Calculated properties

YCrO4 (I41/amd) / r²SCAN+U / unit cell volume (Z = 4): 316.1 Å³
BaSr3Ca4Bi4S2 (Amm2) / PET-OMAD-S (machine-learned potential) / unit-cell volume: 941.3 Å³ / number of atoms in the cell: 28
CuCoIn2Se5 (Pc) / r²SCAN+rVV10 / unit cell volume (36 atoms): 866.9 Å³
LaPdAs (P-6m2, #187) / HSE06 hybrid DFT / cell volume (Z = 1): 66.91 Å³